Compound; Symmetry; Method; Formation energy from the elements [eV atom⁻¹]
CdHf2Mo; P4/mmm; MS-B86bl; -0.14